Simulation summary

| formula | space group | theory | remark | formation energy per atom [eV atom⁻¹] |
|---|---|---|---|---|
| LuThAsS | R3m | r2SCAN | - | -1.83 |
| YScGa2N4 | P4mm | r2SCAN | - | -1.07 |
| KZn3Sb2As | #129 | r2SCAN+rVV10 | - | -0.19 |
| FeCo4 | P63/mmc | r2SCAN | - | 0.02 |
| CaCeBi2O6 | #10 | r2SCAN | - | -2.37 |
| Sc2AlP3 | P-6m2 | PBEsol | - | -1.01 |
| Ca2TeCl2 | #164 | r2SCAN+rVV10 | - | -2.42 |
| (SF3)(AsF6) | P63 | PBE+D3 | - | -1.91 |
| SbAsO4 | #15 | r2SCAN+D4 | - | -1.32 |
| cubic elpasolite Cs2LiLaBr6 | - | r2SCAN | - | -2.11 |
| GeNCl | #156 | rev-vdW-DF2 | - | -0.31 |
| Ta2CuAl5 | #123 | PW91 | doubtful: it includes the strain energy of another functional's geometry | -0.20 |
| Th3Ni4 | Immm | PBE | - | -0.46 |
| Rb2KScF6 | R3 | r2SCAN | - | -3.55 |
| Ni2PdBr6 | #12 | r2SCAN+rVV10 | - | -0.57 |
| Mg2GaTe2I3 | #156 | r2SCAN+rVV10 | - | -0.93 |